Task: estimate the r2SCAN meta-GGA result for FeCuZn2 [P4/mmm].
Answer: magnetization M 0.00 μB/atom

Q: What does r²SCAN+rVV10 give for inverse perovskite Ba3PbO?
A: The PDOS(E_F) of barium 5d orbitals per eV per atom of Ba is 0.030, the PDOS(E_F) of lead 6s orbitals per eV per atom of Pb is 0.00, the PDOS(E_F) of lead 6p orbitals per eV per atom of Pb is 0.018 and the PDOS(E_F) of oxygen 2p orbitals per eV per atom of O is 0.00.

Q: What does DFT (PBEsol) give for AgCuCdSiTe4 [I-4]?
A: The minimum optical phonon frequency ω_min at the Γ point (imaginary modes negative) is 32.75 cm⁻¹.

Task: estimate the r2SCAN meta-GGA result for CaY2Pd3Al3 [Amm2].
Answer: interband contribution to ε_2 at 3 eV 12 and interband contribution to ε_2 at 5 eV 5.8

Task: estimate the r2SCAN meta-GGA result for ordered V2CS0.5Se0.5 [P-6m2].
Answer: volume 11.7 Å³ per atom

Task: estimate the r2SCAN meta-GGA result for eta-MgZn2 [P63/mmc].
Answer: sum of the 0 K compliance matrix elements S11 and S12 5.80 1/TPa, compliance coefficient S13 (0 K) -1.16 1/TPa and compliance coefficient S33 (0 K) 6.76 1/TPa

Task: estimate the optB86b-vdW result for Cr on the Ti site in NiAs-type TiSe [P63/mmc] (substitution level 1/18) (remark: doubtful: it includes the strain energy of another functional's geometry).
Answer: substitution energy E_sub 3.02 eV

Task: estimate the r2SCAN meta-GGA result for tetragonal ZrH2.
Answer: interband contribution to ε_2 at 0.5 eV 40, interband contribution to ε_2 at 0.75 eV 35, interband contribution to ε_2 at 1 eV 29, interband contribution to ε_2 at 1.25 eV 26, interband contribution to ε_2 at 1.5 eV 22 and interband contribution to ε_2 at 2 eV 18

Task: estimate the r²SCAN+U result for a random alloy of LaTi0.375Y0.625O3 [Pnma].
Answer: mean magnitude of m_s(Ti) inside atomic spheres 0.67 μB

Task: estimate the r²SCAN+rVV10 result for AgReBr6 [R-3].
Answer: DOS(E_F) (with SOC) 0.34 per eV per atom

Task: estimate the r2SCAN meta-GGA result for chalcopyrite CuFeS2.
Answer: root-mean-square displacement of Cu along one axis at 0 K 0.052 Å, root-mean-square displacement of Fe along one axis at 0 K 0.047 Å and root-mean-square displacement of S along one axis at 0 K 0.051 Å

Task: estimate the r²SCAN+rVV10 result for Fr4CdAs2 [R-3m].
Answer: E_above_hull 0.0 meV per atom, density 5.62 g/cm3 and formation energy per atom including spin-orbit coupling -0.504 eV atom⁻¹

Task: estimate the r²SCAN+SOC result for Ra2PdH6 [Cmce].
Answer: r2SCAN band gap with spin-orbit coupling 2.12 eV

Q: What does r2SCAN meta-GGA give for Ta2Fe [I4/mmm]?
A: The elastic modulus c11 is 332 GPa, the elastic modulus c12 is 133 GPa, the elastic modulus c13 is 161 GPa, the elastic modulus c33 is 288 GPa, the elastic modulus c44 is 95.7 GPa and the elastic modulus c66 is 72.6 GPa.

Task: estimate the r²SCAN+rVV10 result for CrPSe3S [C2/m] (for T = 300 K).
Answer: frequency below which phonons contribute 50% of κ_L 38 cm⁻¹ and frequency below which phonons contribute 90% of κ_L 89 cm⁻¹

Q: What does r2SCAN meta-GGA give for Ca5AgZn4 [P4/mmm]?
A: The reflectance at 450 nm is 54 %, the reflectance at 550 nm is 51 %, the reflectance at 633 nm is 52 % and the reflectance at 650 nm is 58 %.

Q: What does r²SCAN+rVV10 give for the Cs2Hg3I8·H2O(010) surface [Cm] (top layer HgI, then I, from the bulk band edges)?
A: The surface electron affinity (EA) is 4.48 eV.

Task: estimate the DFT (PBEsol) result for TaNb3Ti2C3 [P3m1].
Answer: minimum optical phonon frequency ω_min at the Γ point (imaginary modes negative) -63.70 cm⁻¹

Q: What does r²SCAN+rVV10 give for Cs3Sr2PaS6 [C2/m]?
A: The mean Bader basin volume V_Bader of Cs is 37.3 Å³, the mean Bader basin volume V_Bader of Sr is 19.3 Å³, the mean Bader basin volume V_Bader of Pa is 18.9 Å³ and the mean Bader basin volume V_Bader of S is 34.6 Å³.

Q: What does r2SCAN meta-GGA give for BaMg4Ge2 [P42/mnm]?
A: The interband contribution to ε_2 at 0.5 eV is 38, the interband contribution to ε_2 at 0.75 eV is 26, the interband contribution to ε_2 at 1 eV is 19, the interband contribution to ε_2 at 1.25 eV is 24, the interband contribution to ε_2 at 1.5 eV is 24 and the interband contribution to ε_2 at 2 eV is 23.

Task: estimate the r2SCAN meta-GGA result for LaNiBi [F-43m].
Answer: calculated direct band gap with SOC 0.76 eV

Q: What does r2SCAN meta-GGA give for CaGa4 [C2/m]?
A: The PDOS(E_F) of calcium 3d orbitals per eV per atom of Ca is 0.12, the PDOS(E_F) of gallium 4s orbitals per eV per atom of Ga is 0.035 and the PDOS(E_F) of gallium 4p orbitals per eV per atom of Ga is 0.12.

Task: estimate the PBEsol+DMFT at 600 K with a fixed double counting result for TiMo7 [Im-3m].
Answer: magnetic-ion contribution to the states at the poorer edge of the DMFT gap (0 if there is no gap or a wide band sets it) 0.00 %

Task: estimate the rev-vdW-DF2 result for LiCuBi2O2S2 [P-4m2].
Answer: minimum optical phonon frequency ω_min at the Γ point (imaginary modes negative) 52.73 cm⁻¹, strong-absorption edge at α = 10 × 10⁴ cm⁻¹ 2.066 eV, power reflection coefficient at 589 nm 37.34 %, refractive index at 589 nm 4.064, absorption index k at 589 nm 0.549 and refractive index at 193 nm 1.803